Formula & Space group & Theory & Result \\
\hline
RbNa2AuO2 & Pnnm & HSE06 & unit cell volume 230.0 Å³; number of atoms in the cell 12 \\
ZrTi2AgIn2 & I4/mmm & r2SCAN & unit cell volume 461.8 Å³; number of atoms in the cell 24; volume per atom 19.24 Å³ \\